Simulation summary

At the DFT (PBEsol) level, VW<sub>2</sub>Si<sub>6</sub> in #21 shows a unit cell volume of 234.7 Å³ and a number of formula units Z of 2.
At the r2SCAN meta-GGA level, BaCo<sub>4</sub>InO<sub>7</sub> in #216 shows a unit cell volume (Z = 4) of 680.4 Å³.